First-principles data

| formula | symmetry | case | theory | remark | result |
|---|---|---|---|---|---|
| TiY4O4Se4 | C2/m | electron carriers | r²SCAN with spin–orbit coupling | The undoped crystal's own electrons and holes change the coefficient by 10 μV/K or more up to 10¹⁸ per cm³ at 600 K and up to 10¹⁹ at 900 K, and the second set's often at heavier doping and lower temperature too. Those values hang on the gap, and on giving electrons and holes the same relaxation time. r2SCAN usually makes a gap too narrow. HSE06 gives these bands a gap of 1.18 eV | Seebeck coefficient S at T = 300 K and doping concentration 1e+18 cm⁻³ -555 μV K⁻¹; Seebeck coefficient S at T = 300 K and doping concentration 1e+19 cm⁻³ -359 μV K⁻¹; Seebeck coefficient S at T = 300 K and doping concentration 1e+20 cm⁻³ -177 μV K⁻¹; Seebeck coefficient S at T = 300 K and doping concentration 1e+21 cm⁻³ -9 μV K⁻¹ |
| SrZnCl4 (strontium zinc chloride) | I41/a | electron carriers | r²SCAN with spin–orbit coupling | - | Seebeck coefficient S at T = 300 K and doping concentration 1e+18 cm⁻³ -390 μV K⁻¹; Seebeck coefficient S at T = 300 K and doping concentration 1e+19 cm⁻³ -202 μV K⁻¹; Seebeck coefficient S at T = 300 K and doping concentration 1e+20 cm⁻³ -95 μV K⁻¹; Seebeck coefficient S at T = 300 K and doping concentration 1e+21 cm⁻³ -59 μV K⁻¹ |
| elpasolite Cs2NaYF6 | Fm-3m | holes | r²SCAN with spin–orbit coupling | The holes are so heavy that they may hop rather than move in bands, which the calculation assumes | Seebeck coefficient S at T = 300 K and doping concentration 1e+18 cm⁻³ 870 μV K⁻¹; Seebeck coefficient S at T = 300 K and doping concentration 1e+19 cm⁻³ 672 μV K⁻¹; Seebeck coefficient S at T = 300 K and doping concentration 1e+20 cm⁻³ 474 μV K⁻¹; Seebeck coefficient S at T = 300 K and doping concentration 1e+21 cm⁻³ 278 μV K⁻¹ |
| CaV2O6 (calcium vanadium oxide) | C2/m | p-type carriers | HSE06 with spin–orbit coupling | The holes are so heavy that they may hop rather than move in bands, which the calculation assumes | Seebeck coefficient S at T = 300 K and doping concentration 1e+18 cm⁻³ 800 μV K⁻¹; Seebeck coefficient S at T = 300 K and doping concentration 1e+19 cm⁻³ 602 μV K⁻¹; Seebeck coefficient S at T = 300 K and doping concentration 1e+20 cm⁻³ 405 μV K⁻¹; Seebeck coefficient S at T = 300 K and doping concentration 1e+21 cm⁻³ 213 μV K⁻¹ |
| Ga2Ag2Se3S | C2 | electron carriers | r²SCAN with spin–orbit coupling | - | Seebeck coefficient S at T = 300 K and doping concentration 1e+18 cm⁻³ -233 μV K⁻¹; Seebeck coefficient S at T = 300 K and doping concentration 1e+19 cm⁻³ -83 μV K⁻¹; Seebeck coefficient S at T = 300 K and doping concentration 1e+20 cm⁻³ -23 μV K⁻¹ |
| Cd2V2O7 | C2/m | electrons | HSE06 with spin–orbit coupling | - | Seebeck coefficient S at T = 300 K and doping concentration 1e+18 cm⁻³ -620 μV K⁻¹; Seebeck coefficient S at T = 300 K and doping concentration 1e+19 cm⁻³ -422 μV K⁻¹; Seebeck coefficient S at T = 300 K and doping concentration 1e+20 cm⁻³ -231 μV K⁻¹; Seebeck coefficient S at T = 300 K and doping concentration 1e+21 cm⁻³ -91 μV K⁻¹ |
| α-LiBNH5 | - | p-type carriers | HSE06 with spin–orbit coupling | - | Seebeck coefficient S at T = 300 K and doping concentration 1e+18 cm⁻³ 713 μV K⁻¹; Seebeck coefficient S at T = 300 K and doping concentration 1e+19 cm⁻³ 515 μV K⁻¹; Seebeck coefficient S at T = 300 K and doping concentration 1e+20 cm⁻³ 317 μV K⁻¹; Seebeck coefficient S at T = 300 K and doping concentration 1e+21 cm⁻³ 123 μV K⁻¹ |
| La2ZrS5 | Pnma | holes | r²SCAN with spin–orbit coupling | - | Seebeck coefficient S at T = 300 K and doping concentration 1e+18 cm⁻³ 428 μV K⁻¹; Seebeck coefficient S at T = 300 K and doping concentration 1e+19 cm⁻³ 237 μV K⁻¹; Seebeck coefficient S at T = 300 K and doping concentration 1e+20 cm⁻³ 92 μV K⁻¹; Seebeck coefficient S at T = 300 K and doping concentration 1e+21 cm⁻³ 45 μV K⁻¹ |
| calcite-type InBO3 | R-3c | electrons | HSE06 with spin–orbit coupling | - | Seebeck coefficient S at T = 300 K and doping concentration 1e+18 cm⁻³ -394 μV K⁻¹; Seebeck coefficient S at T = 300 K and doping concentration 1e+19 cm⁻³ -205 μV K⁻¹; Seebeck coefficient S at T = 300 K and doping concentration 1e+20 cm⁻³ -64 μV K⁻¹ |
| ScGaO3 (scandium gallium oxide) | P63cm | p-type carriers | HSE06 with spin–orbit coupling | - | Seebeck coefficient S at T = 300 K and doping concentration 1e+18 cm⁻³ 756 μV K⁻¹; Seebeck coefficient S at T = 300 K and doping concentration 1e+19 cm⁻³ 558 μV K⁻¹; Seebeck coefficient S at T = 300 K and doping concentration 1e+20 cm⁻³ 361 μV K⁻¹; Seebeck coefficient S at T = 300 K and doping concentration 1e+21 cm⁻³ 177 μV K⁻¹ |
| Ba2CaIn2As4 (barium calcium indium arsenide) | C2/m | p-type carriers | HSE06 with spin–orbit coupling | - | Seebeck coefficient S at T = 300 K and doping concentration 1e+18 cm⁻³ 572 μV K⁻¹; Seebeck coefficient S at T = 300 K and doping concentration 1e+19 cm⁻³ 374 μV K⁻¹; Seebeck coefficient S at T = 300 K and doping concentration 1e+20 cm⁻³ 185 μV K⁻¹; Seebeck coefficient S at T = 300 K and doping concentration 1e+21 cm⁻³ 39 μV K⁻¹ |
| Ga7AlO12 (gallium aluminum oxide) | P-1 | electron carriers | HSE06 with spin–orbit coupling | - | Seebeck coefficient S at T = 300 K and doping concentration 1e+18 cm⁻³ -335 μV K⁻¹; Seebeck coefficient S at T = 300 K and doping concentration 1e+19 cm⁻³ -152 μV K⁻¹; Seebeck coefficient S at T = 300 K and doping concentration 1e+20 cm⁻³ -42 μV K⁻¹ |
| Y6PdBr10 (yttrium palladium bromide) | P-1 | electron carriers | HSE06 with spin–orbit coupling | - | Seebeck coefficient S at T = 300 K and doping concentration 1e+18 cm⁻³ -499 μV K⁻¹; Seebeck coefficient S at T = 300 K and doping concentration 1e+19 cm⁻³ -307 μV K⁻¹; Seebeck coefficient S at T = 300 K and doping concentration 1e+20 cm⁻³ -152 μV K⁻¹; Seebeck coefficient S at T = 300 K and doping concentration 1e+21 cm⁻³ -46 μV K⁻¹ |
| ZnGeSe2 | P3m1 | p-type carriers | r²SCAN with spin–orbit coupling | - | Seebeck coefficient S at T = 300 K and doping concentration 1e+18 cm⁻³ 534 μV K⁻¹; Seebeck coefficient S at T = 300 K and doping concentration 1e+19 cm⁻³ 336 μV K⁻¹; Seebeck coefficient S at T = 300 K and doping concentration 1e+20 cm⁻³ 152 μV K⁻¹; Seebeck coefficient S at T = 300 K and doping concentration 1e+21 cm⁻³ 46 μV K⁻¹ |
| clausthalite (PbSe) | - | p-type carriers | r²SCAN with spin–orbit coupling | The undoped crystal's own electrons and holes change the coefficient by 10 μV/K or more up to 10¹⁸ per cm³ at 300 K, up to 10¹⁹ at 600 K and up to 10²⁰ at 900 K, and the second set's often at heavier doping and lower temperature too. Those values hang on the gap, and on giving electrons and holes the same relaxation time. r2SCAN usually makes a gap too narrow. HSE06 gives these bands a gap of 0.14 eV | Seebeck coefficient S at T = 300 K and doping concentration 1e+18 cm⁻³ 167 μV K⁻¹; Seebeck coefficient S at T = 300 K and doping concentration 1e+19 cm⁻³ 114 μV K⁻¹; Seebeck coefficient S at T = 300 K and doping concentration 1e+20 cm⁻³ 61 μV K⁻¹; Seebeck coefficient S at T = 300 K and doping concentration 1e+21 cm⁻³ 59 μV K⁻¹ |
| AuTe2Cl | Cmcm | electron carriers | HSE06 with spin–orbit coupling | - | Seebeck coefficient S at T = 300 K and doping concentration 1e+21 cm⁻³ -55 μV K⁻¹ |